Crystal  Space group  Method  Remark  Unit-cell volume [Å³]  Number of formula units Z
Al2Cu3Ti  No. 194  EAM (force field)  doubtful: it relaxed to a cell whose proportions differ from the given one's by over 8%  176.8  2